DFT results

r²SCAN+rVV10 gives amorphous Hf$_{0.59}$La$_{0.41}$O$_{1.113}$N$_{0.455}$ (remark: a learned potential made the glass) a mean Born charge (Hf) of 4.52 e, a mean Born charge (La) of 4.24 e, a mean Born charge (N) of -3.18 e and a mean Born charge (O) of -2.67 e. r²SCAN+rVV10 gives amorphous 56TiO$_{2}$-44ZrO$_{2}$ (mol%) (remark: a learned potential made the glass) a mean Born charge (O) of -2.62 e, a mean Born charge (Ti) of 5.07 e and a mean Born charge (Zr) of 5.49 e.